Calculated properties

According to DFT-HSE06, ZnIn2PbCl6 [R3] has a conventional cell volume (hexagonal axes, 30 atoms) of 878.6 Å³.
At the rMS-RPBEl level, t-ZrO$_2$ shows a cell volume (Z = 2) of 69.60 Å³.
According to PET-OMAD-S (machine-learned potential), WPd$_2$Au [R$\bar{3}$m] has a unit cell volume (hexagonal axes) of 184.1 Å³, a number of atoms in the cell of 12 and a volume per atom of 15.34 Å³.
At the DFT-PBEsol level, Ti$_2$NbCN$_2$ [I4/mmm] shows a volume of the conventional unit cell of 119.2 Å³ and a number of atoms in the cell of 12.
At the DFT-PBEsol level, V2CuAl [P4/mmm] shows a unit-cell volume (4 atoms) of 51.49 Å³.
At the PET-OMat-S (machine-learned potential) level, NaAuB$_2$Te$_4$ [I422] shows a conventional cell volume of 375.3 Å³ and a number of atoms in the cell of 16.
At the DFT-HSE06 level, GaAl$_4$N$_5$ [P3m1] shows a cell volume of 211.6 Å³, a number of formula units Z of 2 and a volume per atom of 10.58 Å³.
According to r2SCAN+D3(BJ)-ATM, NaLi$_2$AgI$_4$ [Aem2] has a unit-cell volume (32 atoms) of 1127 Å³.